DFT results

Ta₃Co₃Al₂ [#155] / N12 / unit cell volume (hexagonal axes, Z = 3) 335.6 Å³
Mg5Ga2 [C2/c] / MACE-MPA-0 (machine-learned potential) / conventional cell volume (28 atoms) 580.5 Å³
K2Na2HgAs2 [R-3m] / PBEsol / unit cell volume (hexagonal axes) 689.8 Å³ / number of formula units Z 3
Cu₂ZnGeTe₃S [#8] / r2SCAN+rVV10 / cell volume V 390.7 Å³ / number of formula units Z 2